DFT results

With vdW-DF2, we obtain for CoAsO₄ in #12 a formation energy of -1.04 eV per atom.
With DFT-r2SCAN, we obtain for PtRhNb₂ in #139 a ρ × λ (worst axis) of 6.89 ×10⁻¹⁶ Ω m².
With DFT-r2SCAN, we obtain for NdCrOSe2 in C2/m (at 600 K) a phonon thermal conductivity in the a direction inside one 100 nm grain of 2.3 W/m-K, a lattice contribution to the thermal conductivity along b within one grain of size 100 nm of 3.5 W/m-K and a c-axis κ_ph within one 100 nm crystallite of 2.0 W/m-K.
Calculations on PdCoSi₂ in #11 ((1+1) SL) with DFT-HSE06 yield a theoretical VBM–CBM gap of 0.00 eV.
With DFT-r2SCAN, we obtain for Sc2ZrGaC in P4/mmm a scandium electric field gradient (V_zz) of -11.2 ×10²¹ V/m², an EFG asymmetry parameter η at the Sc site of 0.17, a Sc NQCC (absolute value) of 59.3 MHz, a highest ν_NQR(Sc) of 12.7 MHz, a zirconium electric field gradient (V_zz) of -27.1 ×10²¹ V/m² and an EFG asymmetry parameter η at the Zr site of 0.00.
With DFT-PBEsol, we obtain for SnAu₂BaS₂Se₂ in #5 (in the unit cell of BaAg₂SnS₂Se₂) a lowest ω_opt(Γ) (< 0 if imaginary) of 34.53 cm⁻¹.
Calculations on C6H24N4O8 in P-1 with r²SCAN+rVV10 yield an effective hole mass along a direction 4 degrees from the crystallographic b axis of 12 m_0.
With r²SCAN + spin-orbit coupling, we obtain for FeSr₃N₃ in #176 a Fe orbital moment for magnetization along the c axis of -0.008 μB.
Calculations on Zn₅Pd₃ in #69 with DFT-r2SCAN yield a formation energy of -0.45 eV per atom.
Calculations on ordered Ta₀.₅Nb₀.₅Mo in #225 with DFT-r2SCAN yield an unscreened intraband plasma energy of 8.08 eV, a first (lowest) plasmon energy of 11.04 eV, a plasmonic figure of merit −ε′/ε″ at 633 nm of 0.18, a solar absorptivity of the opaque material of 33 %, a T_vis of a 10 nm film of 23 % and an average interband contribution to Im(ε) in the 800–2500 nm range of 30.
With r²SCAN+rVV10, we obtain for Zr(H2PO4)(PO4)·2H2O in P21 an elastic tensor component C11 of 89.3 GPa, an elastic tensor component C12 of 8.1 GPa, an elastic tensor component C13 of 12.2 GPa, an elastic tensor component C22 of 147 GPa, an elastic tensor component C23 of 7.3 GPa and an elastic tensor component C33 of 30.9 GPa.
Calculations on ScWC2 in P63/mmc with DFT-r2SCAN yield a CIE L* of 66, an a* of 10, a b* value of -11 and a chroma (C*_ab) of 15.
Calculations on SrCl₂ in #58 with DFT-PBEsol (remark: without LO-TO splitting) yield an ω_max(Γ) of 230 cm⁻¹.
Calculations on V₂HoCaO₆ in #4 with r²SCAN+U yield a crystal density of 6.11 g/cm³ and a decomposition energy ΔE_d (compound minus competing phases) of -11 meV per atom.
With DFT-HSE06, we obtain for Al₃CoIr₂Ti₃ in #189 a volume of 14.6 Å^3/atom.
Experimentally, unstrained Bi2Te2Se (R-3m) has a band gap of 0.29 eV (maximum of Bi2Te3-Bi2Se3 solid solutions, near this composition). With DD-r²SCANH, we obtain for tetradymite-type Bi₂Te₂Se (shear strain of +5.4% between the [112̄0] and [11̄00] directions) a theoretical VBM–CBM gap of 0.57 eV.
Calculations on Al₁₆Ir₇Ca₆ in #225 with DFT-r2SCAN yield an interband part of Im ε(ω) at a photon energy of 0.5 eV of 106, an interband part of Im ε(ω) at a photon energy of 0.75 eV of 37, an interband part of Im ε(ω) at a photon energy of 1 eV of 27, an interband part of Im ε(ω) at a photon energy of 1.25 eV of 22, an interband part of Im ε(ω) at a photon energy of 1.5 eV of 24 and an interband part of Im ε(ω) at a photon energy of 2 eV of 15.
With r²SCAN shifted to the HSE06 gap, we obtain for Fr2Bi2O5 in P1 a direct optical absorption onset E_onset at 1 μm⁻¹ of 3.32 eV, a theoretical blueshift of the absorption onset from the bandgap of 0.20 eV, a direct optical absorption onset E_onset at 10 μm⁻¹ of 3.34 eV, a linear absorption coefficient (direct transitions, 589 nm) of 0.00 per μm and a theoretical maximum power conversion efficiency of a 0.5 μm thick solar cell from direct absorption of 1.9 %.
Calculations on CB electrons in Ge₂Sb₂Se₅ in #164 with r²SCAN + spin-orbit coupling (remark: The undoped crystal's own electrons and holes change the coefficient by 10 μV/K or more up to 10¹⁹ per cm³ at 600 K and up to 10¹⁹ at 900 K, and the second set's often at heavier doping and lower temperature too. Those values, of which some even have their sign reversed, hang on the gap, and on giving electrons and holes the same relaxation time. r2SCAN usually makes a gap too narrow. HSE06 gives these bands a gap of 0.38 eV) yield a highest power factor normalised by the relaxation time at 300 K of 16 ×10¹⁰ W/(m K² s).
Calculations on scheelite-type HfGeO₄(112) deposited on tetragonal InGaSb₂(100) [zincblende (110)] with r²SCAN+rVV10 with HSE06 band edges yield a valence band offset E_v(film) − E_v(substrate) of -3.38 eV and a conduction band offset E_c(film) − E_c(substrate) of 2.75 eV.
With DFT-PBEsol, we obtain for L11 PtCu in R-3m a volume of 13.4 Å^3/atom.
Calculations on Y₃Si in #221 with DFT (LDA) yield a volume of 23.2 Å^3/atom.
With DFT-r2SCAN, we obtain for Be on In's site next to C on P's site in zinc-blende InP in F-43m a metastable E(2+/+) - E_VBM of -0.02 eV.
With r²SCAN+rVV10, we obtain for BiSc₂Y₂Sb in #107 a plasma energy ħω_p of 2.72 eV, a root-mean-square Fermi velocity of 3.07 ×10⁵ m/s, a product of electrical resistivity ρ and carrier mean free path λ of 21.8 ×10⁻¹⁶ Ω m², a lowest Drude plasma frequency of 2.06 eV, a plasma frequency along the direction where it is highest of 2.99 eV and a ρλ product along the best axis of 17.7 ×10⁻¹⁶ Ω m².